Calculated properties

We ran r2SCAN on a-Zr–Si (73 at.% Zr and 27 at.% Si) (remark: a learned potential made the glass; not converged) and found that its Seebeck coefficient at 300 K is 1.9 μV/K.

We ran r2SCAN on amorphous nickel-tantalum-boron (50 at.% Ni, 20 at.% Ta and 30 at.% B) (remark: a learned potential made the glass; not converged) and found that its Seebeck coefficient at 300 K is 0.5 μV/K.

We ran r2SCAN on a-Ta–Ni (65 at.% Ta and 35 at.% Ni) (remark: a learned potential made the glass; not converged) and found that its Seebeck coefficient at 300 K is 0.6 μV/K.

When amorphous Ta69Ti21Zr10 is calculated with r2SCAN (remark: a learned potential made the glass; some cells are partly ordered; not converged), the Seebeck coefficient at 300 K is 4.8 μV/K.

When amorphous Ni63W20B17 is calculated with r2SCAN (remark: a learned potential made the glass; not converged), the Seebeck coefficient at 300 K is 1.4 μV/K.

We ran r2SCAN on amorphous Ta70C30 (remark: a learned potential made the glass; not converged) and found that its Seebeck coefficient at 300 K is -0.9 μV/K.